r2SCAN run on Mg1 Ti2 W1 [P4/mmm] finished: unit-cell volume = 71.04 Å³, number of formula units Z = 1
PBE run on Co4 P2 Tb1 [P42/mnm] finished: unit cell volume = 177.4 Å³, number of atoms in the cell = 14, volume per atom = 12.67 Å³
MACE-MPA-0 (machine-learned potential) run on Ag4Al4S5O3 [P1] finished: cell volume = 300.7 Å³, number of atoms in the cell = 16, volume per atom = 18.79 Å³
PET-OMat-S (machine-learned potential) run on Li2 Zn1 [P6/mmm] finished: cell volume = 45.74 Å³, number of atoms in the cell = 3
PBEsol run on Co2 Hf1 Mo1 Si2 [Pmn21] finished: volume of the conventional unit cell = 157.5 Å³, number of atoms in the cell = 12
r2SCAN+rVV10 run on Mn3As2 [P-3m1] finished: unit cell volume = 91.40 Å³, number of atoms in the cell = 5
r2SCAN run on Cl1 O4 Sc1 W1 [P4/nmm] finished: volume of the conventional unit cell (Z = 2) = 251.3 Å³, volume per atom = 17.95 Å³
PBEsol run on Mg3 S2 Se1 [Pm] finished: volume of the unit cell (12 atoms) = 284.2 Å³
r2SCAN run on CaIrIn4 [Cmcm] finished: unit-cell volume (24 atoms) = 560.9 Å³, volume per atom = 23.37 Å³
PBEsol run on Ti3Ta3Si4 [Amm2] finished: unit cell volume = 302.4 Å³, number of formula units Z = 2
PBEsol run on Au1 Li1 P2 [C2/m] finished: conventional cell volume (Z = 2) = 147.0 Å³
MACE-MPA-0 (machine-learned potential) run on CaSr3Ni [Fmm2] finished: conventional cell volume (20 atoms) = 850.1 Å³, volume per atom = 42.51 Å³
r2SCAN run on Al2 Co1 Mo1 Ni2 [I4/mmm] (remark: doubtful) finished: unit cell volume (24 atoms) = 291.5 Å³
HSE06 run on Cs2 Na2 Se1 Te1 [P4mm] finished: unit cell volume (6 atoms) = 223.5 Å³
r2SCAN run on Sc4PdCu2Ga [R-3m] finished: unit cell volume (hexagonal axes, Z = 3) = 423.8 Å³
PET-MAD-S 1.6 (machine-learned potential) run on zinc blende gallium(III) antimonide [F-43m] finished: unit cell volume = 231.3 Å³, number of formula units Z = 4
r2SCAN run on In2 O5 Si1 [C2/c] finished: unit cell volume (64 atoms) = 798.7 Å³
r2SCAN run on potassium bromate (KBrO3) [R3m] finished: conventional cell volume (hexagonal axes) = 282.8 Å³, number of atoms in the cell = 15
MACE-MPA-0 (machine-learned potential) run on Co2 Ni1 Si6 [Immm] finished: volume of the unit cell = 235.3 Å³, number of atoms in the cell = 18
PBE run on LaGaO3 [Imma] finished: unit cell volume (Z = 4) = 244.0 Å³
r2SCAN+U run on Ba3 Bi1 F5 Mn1 [P4/nmm] finished: cell volume (Z = 2) = 447.0 Å³
SevenNet-l3i5+D3(BJ) (machine-learned potential) run on cubic barium titanium oxide finished: unit cell volume = 64.39 Å³, number of formula units Z = 1
vdW-DF-cx run on zinc blende gallium(III) phosphide [F-43m] finished: cell volume V = 161.9 Å³, number of formula units Z = 4, volume per atom = 20.23 Å³
TM run on Ba1 Ir1 O6 Pb1 [P312] finished: unit cell volume = 149.2 Å³, number of atoms in the cell = 9, volume per atom = 16.58 Å³
r2SCAN run on Ga3 In1 Zn3 [P63/mmc] finished: unit cell volume (Z = 2) = 254.7 Å³, volume per atom = 18.19 Å³
BEEF-vdW run on Mg2 S5 Se1 Sn4 [Pmm2] finished: unit cell volume = 287.9 Å³, number of formula units Z = 1, volume per atom = 23.99 Å³
OFR2 run on F2 Te1 Th1 [Pmmn] finished: cell volume (8 atoms) = 151.7 Å³
r2SCAN run on Ge2 La1 Sc1 [Amm2] finished: volume of the unit cell = 187.8 Å³, number of formula units Z = 2, volume per atom = 23.48 Å³
PBE run on copper zinc tin selenide (Cu2ZnSnSe4) [Fmm2] finished: unit-cell volume (Z = 4) = 767.5 Å³, volume per atom = 23.99 Å³
r2SCAN run on VS2 [Fd-3m] finished: unit cell volume = 852.3 Å³, number of atoms in the cell = 48, volume per atom = 17.76 Å³
r2SCAN run on Ag1 Sr2 [C2/m] finished: volume of the unit cell = 479.0 Å³, number of atoms in the cell = 12
PBEsol run on magnesium germanium diphosphide (MgGeP2) [Fdd2] finished: unit cell volume (32 atoms) = 701.2 Å³